[r2SCAN] orthorhombic CaGdCuS3 in Cmcm: site-averaged Gd spin moment (incl. induced contributions) = 7 μ_B
[r²SCAN+U] triclinic KCrAs2O7 in P-1: average net Bader charge per K atom = 0.89 e, average net Bader charge per Cr atom = 1.98 e, average net Bader charge per As atom = 2.82 e, average net Bader charge per O atom = -1.22 e
[r²SCAN+rVV10 with HSE06 band edges] P63mc CdSe(10-10) on P-4m2 HgCdTe2(100) [zincblende (110)]: valence band discontinuity ΔEv (positive if higher in CdSe) = -0.648 eV, conduction band discontinuity ΔEc (positive if higher in CdSe) = 0.377 eV
[r²SCAN+rVV10 with HSE06 band edges] I4/mcm Ta2B(101)/P21/c SrNb2O6(010) contact (remark: this method failed a lab check: a barrier's change between two metals on one substrate): Schottky barrier height for electrons = 0.318 eV, Schottky barrier height for holes = 4.19 eV
[r2SCAN] luzonite-type InGa3P4 in P-43m: average Bader volume of In = 20.4 Å³, average Bader volume of Ga = 15.1 Å³, average Bader volume of P = 26.7 Å³
[r²SCAN+rVV10] K3Ag2Cl6 in I4/mmm: ωp = 2.19 eV, root mean square (RMS) electron velocity on the Fermi surface = 6.55 ×10⁵ m/s, product of resistivity and mean free path = 66.9 ×10⁻¹⁶ Ω m², plasma frequency along the direction where it is lowest = 0.02 eV, ωp,max = 2.68 eV, product of bulk resistivity and mean free path (ρ0λ) along the optimal axis = 44.6 ×10⁻¹⁶ Ω m²
[r²SCAN + SOC] tetragonal FeNiAu2 in P4mm: local orbital moment on Ni for spin quantisation along the c axis = 0.053 μ_B, mL(Ni) with spins along the a direction = 0.046 μ_B
[r²SCAN with HSE06 band edges] tetragonal strontium trisulfide (SrS3) in P-421m, S-site F, 4e position (0.18, 0.68, 0.47), grown under conditions most conducive to this defect: energy of formation for net charge +1 with the electron chemical potential at the VBM = 1.14 eV, energy of formation for net charge 0 with the electron chemical potential at the VBM = 1.59 eV, energy of formation for net charge -1 with the electron chemical potential at the VBM = 2.51 eV
[r²SCAN+rVV10] rhombohedral TlCdSF in R-3m: cell volume per atom = 23.9 Å³/atom
[r2SCAN] Pa3N4Se in P4/mmm: real part of the relative permittivity at 633 nm = 12, imaginary part of the dielectric constant at a wavelength of 633 nm = 1.1
[r²SCAN+rVV10] SiI2 in P63/m: cell volume per atom = 52.0 Å³/atom
[r²SCAN + SOC] monoclinic Hg2CdS3 in Cc (remark: The undoped crystal's own electrons and holes change the coefficient by 10 μV/K or more up to 10¹⁹ per cm³ at 600 K and up to 10¹⁹ at 900 K, and the second set's often at heavier doping and lower temperature too. Those values, of which some even have their sign reversed, hang on the gap, and on giving electrons and holes the same relaxation time. r2SCAN usually makes a gap too narrow. HSE06 gives these bands a gap of 0.94 eV): thermopower S (undoped, T = 300 K) = -459 μV/K, thermopower S (undoped, T = 600 K) = -206 μV/K, thermopower S (undoped, T = 900 K) = -132 μV/K
[r2SCAN] trigonal Tm2O2(CN2) in P-3m1 (remark: without LO-TO splitting): highest optical phonon frequency at Γ = 2145 1/cm
[r2SCAN] tetragonal copper magnesium tin selenide (Cu2MgSnSe4) in I-4, T = 300 K: cubic-to-harmonic force ratio in percent at classical thermal displacements = 23, Γ_4ph as a percentage of Γ_total for heat-carrying phonons = 15, wave-like tunneling share of κL in percent = 2
[r²SCAN+rVV10] Sr4SbS2 in Cmcm: number of 5s electrons per antimony atom in filled states = 1.8, occupied Sb 5s band center relative to the valence band maximum = -8.68 eV, number of 5p electrons per antimony atom in filled states = 4.9, occupied Sb 5p band center relative to the valence band maximum = -1.82 eV, number of 3p electrons per sulfur atom in filled states = 5.4, occupied S 3p band center relative to the valence band maximum = -3.81 eV
[HISS] MgAs2, (001) film, about 8 Å thick: CBM depth below vacuum = 3.27 eV
[r2SCAN] tetragonal Sr2Ag3AuGa4 in P-4m2: Fermi-level density of states g(EF) in the presence of SOC = 0.43 per eV per atom
[r2SCAN] La2Ir3PtSi4 in P-4m2: imaginary dielectric function ε2 (interband only) at 3 eV = 11, imaginary dielectric function ε2 (interband only) at 5 eV = 9.1
[r²SCAN+rVV10] Fm-3m InTe(111) on a Pnma MoO3(100) substrate: shortest interatomic distance across the interface = 2.45 Å, interface dipole = -2.50 eV
[r2SCAN] Ti5Ru6In in Immm: number of 3d electrons per titanium atom in filled states = 2.7, barycentre of the filled part of the Ti 3d band referenced to the Fermi energy = -2.32 eV, number of 4d electrons per ruthenium atom in filled states = 7.4, barycentre of the filled part of the Ru 4d band referenced to the Fermi energy = -2.45 eV, number of 5s electrons per indium atom in filled states = 1.1, barycentre of the filled part of the In 5s band referenced to the Fermi energy = -6.65 eV
[r²SCAN shifted to the HSE06 gap] monoclinic Bi3CuO6 in P2/m: refractive index extrapolated to infinite wavelength = 2.67, electronic dielectric constant = 7.11, n(589 nm) = 2.46, birefringence in the long-wavelength limit = 0.309, birefringence at 589 nm = 0.877, direct absorption onset at α = 1 μm⁻¹ = 1.59 eV
[r2SCAN] tetragonal Pt2PdIn in P4/mmm: resistivity temperature coefficient α at 300 K = 0.34 % per K, ρ(77 K) = 3.9 uOhm cm, electrical resistivity ρ at 300 K of a 8 nm wire oriented along the most favourable of the three axes = 31 uOhm cm, current-weighted electron mean free path at 300 K = 6.4 nm, Drude relaxation time at 300 K = 10 fs, electronic heat conductivity λe at 300 K by the Wiedemann–Franz–Lorenz law = 38 W m-1 K-1
[r2SCAN] rhombohedral PbSnS2 in R-3m, neutral Sn-site vacancy, 32 atoms per supercell, pure elements as reference: energy of formation = 0.56 eV
[PET-OMat-S (machine-learned potential)] rhombohedral Al4BAs5 in R3m: ΔHf = -0.26 eV atom⁻¹